First-principles data

## LaV0.625Y0.375O3 in Pnma, random alloy
r2SCAN+U results
ΔH_mix: 38.2 meV/atom
solid-solution interaction parameter W: 0.815 eV per shared site
crystallographic density Dx: 6.26 g cm⁻³
excess volume relative to Vegard's law: 0.8 %

## PdPtAg10 in C2/m
HSE06 results
volume per atom: 17.1 A^3/atom

## Ag2Zn9In in R-3m, rhombohedral
r2SCAN results
single-crystal elastic constant C11: 111 GPa
single-crystal elastic constant C12: 83.4 GPa
single-crystal elastic constant C13: 57.0 GPa
single-crystal elastic constant C33: 139 GPa
single-crystal elastic constant C44: 12.3 GPa
single-crystal elastic constant C14: 1.3 GPa

## cadmium(II) sulfide in P63mc, hexagonal, S-site F, 2b site (1/3, 2/3, 0.44), under the growth conditions most favorable for the defect
r2SCAN+rVV10 with HSE06 band edges results
remark: further charges may be stable
formation energy at the VBM for charge state +1: -0.59 eV
formation energy at the VBM for charge state -1: 3.44 eV

## parsonsite (Pb2UO2(PO4)2), (001) surface
r2SCAN results
surface energy σ: 0.37 J/m²

## Ba2LaTi3O9 in Cmmm, orthorhombic, neutral La-site vacancy, La-rich chemical potentials
r2SCAN+U results
unrelaxed defect formation energy: 6.85 eV

## P42/mnm GeO2(100) on P-3m1 Ge2Sb2Te5(0001)
r2SCAN+rVV10 with HSE06 band edges results
hole barrier from GeO2 into Ge2Sb2Te5: -3.80 eV
electron barrier from Ge2Sb2Te5 into GeO2: -0.382 eV

## InSnBr4Cl in C2/m, monoclinic
r2SCAN+rVV10 results
depth of the monolayer conduction band minimum below the vacuum level: 3.89 eV
out-of-plane distance between a layer's outermost nuclei: 4.08 Å
d_interlayer (bulk): 5.99 Å
shortest interlayer contact distance d_min: 3.41 Å

## Mo2SbSe2 in P21/m
r2SCAN results
antimony electric field gradient (Vzz): 30.8 ×10²¹ V/m²
electric field gradient asymmetry η at the antimony nucleus: 0.36
magnitude of e²qQ/h at the Sb site: 404 MHz
highest Sb NQR frequency: 118 MHz

## LuMo2SiC in Cmcm, orthorhombic
r2SCAN results
volume per atom: 15.6 A^3/atom

## scandium zirconate in P-1, triclinic, (112) surface
r2SCAN results
E_vac − E_VBM: 6.72 eV

## Ag3InSn2 in Cmcm, orthorhombic, tin-119 Mössbauer spectra
r2SCAN results
isomeric shift of Sn referred to CaSnO3 or SnO2: 2.42 mm/s
quadrupolar splitting for Sn: 0.97 mm/s
tin electric field gradient (Vzz): -10.9 ×10²¹ V/m²
electric field gradient asymmetry η at the tin nucleus: 0.67

## Bi2CuHfS5 in Cmc21
r2SCAN+rVV10 results
resistivity–mean free path product along the worst axis: 201 ×10⁻¹⁶ Ω m²

## MgZn2N2 in P-3m1, trigonal
r2SCAN+rVV10 results
bulk modulus K: 148 GPa

## Y2CSe in P63/mmc, hexagonal
HSE06 results
wavenumber of the lowest-lying optical phonon at the Brillouin zone centre (negative if imaginary): 67.82 cm⁻¹

## Ti3Nb3Sn2 in R32
r2SCAN results
Bader volume averaged over Ti sites: 12.3 Å^3
Bader volume averaged over Nb sites: 19.7 Å^3
Bader volume averaged over Sn sites: 25.2 Å^3

## CaMgAmNbO6 in Pc, monoclinic
r2SCAN results
calcium electric field gradient (Vzz): -2.42 ×10²¹ V/m²
electric field gradient asymmetry η at the calcium nucleus: 0.53
magnitude of e²qQ/h at the Ca site: 2.39 MHz
highest Ca NQR frequency: 0.497 MHz
magnesium electric field gradient (Vzz): -0.36 ×10²¹ V/m²
electric field gradient asymmetry η at the magnesium nucleus: 0.23

## RbOCN in Ima2
r2SCAN results
rubidium electric field gradient (Vzz): 2.58 ×10²¹ V/m²
electric field gradient asymmetry η at the rubidium nucleus: 0.70
magnitude of e²qQ/h at the Rb site: 8.34 MHz
highest Rb NQR frequency: 4.50 MHz
carbon electric field gradient (Vzz): -3.00 ×10²¹ V/m²
electric field gradient asymmetry η at the carbon nucleus: 0.03

## Ti4C3N in R-3m, rhombohedral
r2SCAN results
plasma frequency: 4.4 eV
root-mean-square Fermi velocity: 0.67 ×10⁶ m/s
total density of states at EF (spin up + spin down): 0.16 per eV per atom
electron–phonon coupling constant λ: 0.25
electron-phonon coupling parameter for transport: 0.31
energy below which phonons contribute 50% of the transport coupling constant λtr: 45 meV

## Rb3U2Ge2O11 in P21/c
r2SCAN+U shifted to the HSE06 gap results
lowest photon energy with direct absorption coefficient α_dir ≥ 1 μm⁻¹: 4.80 eV
calculated onset energy in excess of the band gap Eg: 1.66 eV
lowest photon energy with direct absorption coefficient α_dir ≥ 10 μm⁻¹: 5.05 eV
direct optical absorption coefficient α at λ = 589 nm: 0.00 per μm
η_max of an ideal 0.5 μm thick solar cell (direct transitions only): 0.1 %

## La2Ni2InAl in Cm, monoclinic
r2SCAN results
imaginary part of the interband dielectric function at 3 eV: 15
imaginary part of the interband dielectric function at 5 eV: 6.8

## Al3BC in P63/mmc, hexagonal
r2SCAN results
NN Al–C separation: 2.00 Å
NN Al–B separation: 2.19 Å

## YScSb in I4/mmm, tetragonal
r2SCAN+rVV10 results
antimony electric field gradient (Vzz): 1.73 ×10²¹ V/m²
electric field gradient asymmetry η at the antimony nucleus: 0.00
magnitude of e²qQ/h at the Sb site: 22.7 MHz
highest Sb NQR frequency: 6.80 MHz

## AgBi2S3Cl in P21/m, monoclinic
r2SCAN shifted to the HSE06 gap+SOC results
n(0): 3.35
high-frequency dielectric constant ε∞: 11.3
n at 589 nm: 4.33
optical birefringence (λ → ∞): 0.462
birefringence Δn at 589 nm: 0.948
lowest photon energy with direct absorption coefficient α_dir ≥ 1 μm⁻¹: 1.43 eV